## ilmenite silver metaantimonate
HSE06+D3 results
formation energy: -1.03 eV per atom

## tetragonal Ti4MnRu3 (space group #123)
r²SCAN results
unscreened free-electron (Drude) plasma energy: 3.71 eV
smallest principal value of unscreened ħω_p: 2.56 eV
ħω of the lowest plasmon: 10.71 eV
solar absorptance at zero transmittance: 43 %
visible light transmission (VLT) through a 10 nm film: 14 %
width of the hyperbolic frequency range: 0.00 eV

## tetragonal Ti2ZnSb3 (space group #115)
PET-OMAD-S (machine-learned potential) results
softest optical mode frequency at q = 0 (negative if unstable): 71.66 cm-1

## K2Ni2HfSe4 (space group P-1)
r2SCAN shifted to the HSE06 gap results
n(0): 3.17
ion-clamped dielectric constant: 10.0
index of refraction n for 589 nm light: 3.06
long-wavelength birefringence: 1.190
589 nm birefringence: 1.543
E_onset (direct absorption, α = 1/μm): 1.01 eV

## orthorhombic LaZrAgN (space group #63), +2% biaxial strain parallel to (100)
r²SCAN results
N(E) within ~0.2 eV of EF: 0.502 states/eV per atom
E_strain: 9.271 meV per atom
avg. in-plane stress (+ = tension): 3.798 GPa

## tetragonal Cu2CmO4 (space group #88)
r²SCAN results
first-neighbor distance r(Cu–O): 1.88 Å
shortest Cm–O bond length: 2.44 Å

## InGa3N4 (space group Cm)
r2SCAN shifted to the HSE06 gap results
principal index of refraction at λ = 589 nm with vibration direction 16° from c: 2.48
index of refraction for b-polarized light (589 nm): 2.50
principal refractive index at 589 nm (44° from a): 2.52

## film of orthorhombic ScGe2 (021) on trigonal MgI2 (01-11)
r2SCAN+rVV10 with HSE06 band edges results
remark: this method failed a lab check: a barrier's change between two metals on one substrate
electron barrier height: 2.34 eV
hole barrier height: 1.80 eV

## C24H28B2N16O2Sr (space group P-1)
r2SCAN+rVV10 results
formation energy relative to the convex hull: 175 meV per atom
cohesive energy: 4.99 eV per atom
density: 1.49 g/cc

## monoclinic GaAl3P3Sb (space group #8), uniaxially strained by -1% along [010]
HSE06 results
theoretical bandgap energy: 0.96 eV

## rhombohedral LaPd4Ga2Al (space group #166)
r²SCAN results
lanthanum electric field gradient (Vzz): -7.61 ×10²¹ V/m²
η of the EFG at La: 0.00
La NQCC (absolute value): 37.9 MHz
La NQR frequency ν_NQR (highest line): 8.13 MHz
gallium electric field gradient (Vzz): 4.89 ×10²¹ V/m²
η of the EFG at Ga: 0.00

## tetragonal Ca5PdAu4 (space group #123)
PET-OMAD-S (machine-learned potential) results
compression modulus: 56 GPa

## alpha-Ga4GeO8, Ga-on-Ge antisite defect (GaGe)
r2SCAN with HSE06 band edges results
emission bandwidth at 300 K for electron capture by a center of charge 0: 0.67 eV

## tetragonal Y2Cu4Ga3Sn (space group #115)
r²SCAN results
Y 4d projected DOS at the Fermi level (states/eV per Y atom): 0.79
Cu 3d projected DOS at the Fermi level (states/eV per Cu atom): 0.12
Ga 4s projected DOS at the Fermi level (states/eV per Ga atom): 0.049
Ga 4p projected DOS at the Fermi level (states/eV per Ga atom): 0.42
Sn 5s projected DOS at the Fermi level (states/eV per Sn atom): 0.049
Sn 5p projected DOS at the Fermi level (states/eV per Sn atom): 0.24

## hexagonal La6In2Sb (space group #189), recoil-free γ-ray resonance absorption by antimony-121
r²SCAN results
isomeric shift of Sb referred to InSb: 1.39 mm/s
Sb quadrupole interaction eQV_zz: 2.10 mm/s
antimony electric field gradient (Vzz): -4.79 ×10²¹ V/m²
η of the EFG at Sb: 0.00

## rhombohedral CdNSe3 (space group #148)
HSE06+D3(BJ) results
volume: 20.0 Å3/atom